1. Li₃TaO₄ (space group C2/m): PBEsol cell volume 148.5 Å³, number of atoms in the cell 16
2. VFeNiGa (space group I-4m2): r2SCAN cell volume 96.08 Å³, number of formula units Z 2
3. Sr₃GaGe₃ (space group C2/m): r2SCAN cell volume 751.5 Å³, number of formula units Z 4, volume per atom 26.84 Å³
4. HfTi₂B₆ (space group P6/mmm): r²SCAN+rVV10 unit cell volume (Z = 1) 80.82 Å³
5. TiVSi₂C₄ (space group Pm): PBEsol unit cell volume 89.31 Å³, number of atoms in the cell 8
6. TlRaCoF₆ (space group F-43m): r²SCAN+U volume of the conventional unit cell (36 atoms) 569.5 Å³, volume per atom 15.82 Å³
7. Ba₅CdSn₃ (space group P6₃/mcm): r2SCAN unit cell volume 729.0 Å³, number of atoms in the cell 18
8. CdZnSe₂ (space group R3m): PET-OMat-S+D3(BJ) (machine-learned potential) cell volume (hexagonal axes) 307.1 Å³, number of formula units Z 3
9. RbTlO(CO₃) (space group Pm): r2SCAN unit cell volume (7 atoms) 106.6 Å³
10. 2H-WS₂: GFN1-xTB (tight binding) (remark: doubtful: it relaxed to a cell whose proportions differ from the given one's by over 8%) unit cell volume (6 atoms) 102.5 Å³, volume per atom 17.08 Å³
11. LiAgCO₃ (space group Cc): revPBE cell volume (24 atoms) 298.9 Å³
12. Bi2Si3S9 (space group P63/m): HSE06+D3 volume of the conventional unit cell (Z = 2) 692.2 Å³, volume per atom 24.72 Å³
13. Ti₄Nb₄W₄CoCu₃ (space group P-43m): HSE06 unit cell volume (16 atoms) 248.6 Å³
14. Pt₂CuAl (space group P4/mmm): MACE-MPA-0 (machine-learned potential) conventional cell volume 56.36 Å³, number of formula units Z 1, volume per atom 14.09 Å³
15. antiperovskite La₃CSn: MS1 volume of the unit cell 140.6 Å³, number of formula units Z 1
16. MnWCl₅ (space group C2/m): r²SCAN+U+rVV10 conventional cell volume (28 atoms) 666.4 Å³, volume per atom 23.80 Å³